First-principles data

Crystal; Space group; Theory; Remark; Result
Er2CuGe4O12; P-1, triclinic; r²SCAN+U; -; mean combined spin moment of each Cu atom and the polarization it induces 1 Bohr magnetons
CoRuF5; C2/c, monoclinic; r²SCAN+U; -; "mean combined spin moment of each Co atom and the polarization it induces 3 Bohr magnetons; mean combined spin moment of each Ru atom and the polarization it induces 1 Bohr magnetons"
AgCo2GaF8; C2/m, monoclinic; r²SCAN+U; -; mean combined spin moment of each Co atom and the polarization it induces 3 Bohr magnetons
Hg2Co2O2(SO4)2·H2O; Pbcm; r²SCAN+U; -; mean combined spin moment of each Co atom and the polarization it induces 3 Bohr magnetons
NiTeSe2; R-3m, rhombohedral; r2SCAN; -; mean combined spin moment of each Ni atom and the polarization it induces 0.82 Bohr magnetons
AgMnCl3; R-3, rhombohedral; r²SCAN+U; -; mean combined spin moment of each Mn atom and the polarization it induces 5 Bohr magnetons
MnFeAl; I4mm, tetragonal; r2SCAN; -; "mean combined spin moment of each Mn atom and the polarization it induces 3.31 Bohr magnetons; mean combined spin moment of each Fe atom and the polarization it induces 2.46 Bohr magnetons"
Sc2MnSi3; P63/mmc, hexagonal; r2SCAN; -; mean combined spin moment of each Mn atom and the polarization it induces 3.3 Bohr magnetons
TaFeGe; Pnma, orthorhombic; r2SCAN; -; mean combined spin moment of each Fe atom and the polarization it induces 2.37 Bohr magnetons
LaFeIrO6; P312, trigonal; r2SCAN; -; "mean combined spin moment of each Fe atom and the polarization it induces 4.6 Bohr magnetons; mean combined spin moment of each Ir atom and the polarization it induces 2.55 Bohr magnetons"
NiC6N2H4Br2; Pmc21, orthorhombic; r²SCAN+rVV10; -; mean combined spin moment of each Ni atom and the polarization it induces 2 Bohr magnetons
NaGdTe4; P4/nbm, tetragonal; r²SCAN+rVV10; -; mean combined spin moment of each Gd atom and the polarization it induces 7 Bohr magnetons
antiperovskite Fe3SnC; Pm-3m; r2SCAN; With all its spins parallel, the crystal lies 63 meV per spin above this order in r2SCAN, which is far more than in the model. So its spins don't follow the model, and none of these values can be relied on; mean combined spin moment of each Fe atom and the polarization it induces 2.2 Bohr magnetons
GdAg2InO4; P-3m1, trigonal; r2SCAN; -; mean combined spin moment of each Gd atom and the polarization it induces 7 Bohr magnetons
LiMgVF6; P42nm, tetragonal; r²SCAN+U; -; mean combined spin moment of each V atom and the polarization it induces 2 Bohr magnetons
Sr2NiRuO6; Fm-3m, cubic; r2SCAN; -; "mean combined spin moment of each Ni atom and the polarization it induces 2 Bohr magnetons; mean combined spin moment of each Ru atom and the polarization it induces 1.99 Bohr magnetons"
CaCu2O3; Pmmn, orthorhombic; r2SCAN; -; mean combined spin moment of each Cu atom and the polarization it induces 0.65 Bohr magnetons
Zr2TaFe; P4mm, tetragonal; r2SCAN; -; mean combined spin moment of each Fe atom and the polarization it induces 1.32 Bohr magnetons
MgFeGa4O8; Cm, monoclinic; r²SCAN+U; -; mean combined spin moment of each Fe atom and the polarization it induces 4 Bohr magnetons
Ni3TeO6; R-3, rhombohedral; r²SCAN+U; -; mean combined spin moment of each Ni atom and the polarization it induces 2 Bohr magnetons
Sr3RhRu2O9; P-3m1; r2SCAN; -; "mean combined spin moment of each Rh atom and the polarization it induces 0.49 Bohr magnetons; mean combined spin moment of each Ru atom and the polarization it induces 2.67 Bohr magnetons"
Rb2WSCl5; I4mm, tetragonal; r²SCAN+U+rVV10; -; mean combined spin moment of each W atom and the polarization it induces 1 Bohr magnetons
Hf2Co2Ga; P4/mbm, tetragonal; r2SCAN; -; mean combined spin moment of each Co atom and the polarization it induces 0.95 Bohr magnetons
Tl2FeCl4; P21, monoclinic; r²SCAN+U+rVV10; Some of its fitted couplings may be false, so none of these values can be relied on; mean combined spin moment of each Fe atom and the polarization it induces 4 Bohr magnetons
CaCoSnO4; Imma; r²SCAN+U; -; mean combined spin moment of each Co atom and the polarization it induces 3 Bohr magnetons
SrFeGaP; P4/nmm, tetragonal; r2SCAN; -; mean combined spin moment of each Fe atom and the polarization it induces 2.48 Bohr magnetons
barite-type EuSO4; -; r²SCAN+U; -; mean combined spin moment of each Eu atom and the polarization it induces 6.99 Bohr magnetons
Rb2WI2Cl4; I4/mmm, tetragonal; r²SCAN+U+rVV10; -; mean combined spin moment of each W atom and the polarization it induces 2 Bohr magnetons
AuRhF5; C2/c, monoclinic; r2SCAN; -; mean combined spin moment of each Au atom and the polarization it induces 1 Bohr magnetons
Co2VS3; P21/m, monoclinic; r2SCAN; -; mean combined spin moment of each V atom and the polarization it induces 1.38 Bohr magnetons
LaFe2Si2; I4/mmm, tetragonal; r2SCAN; -; mean combined spin moment of each Fe atom and the polarization it induces 2.31 Bohr magnetons
Sc2InSn; P4/mmm, tetragonal; r2SCAN; -; mean combined spin moment of each Sc atom and the polarization it induces 0.63 Bohr magnetons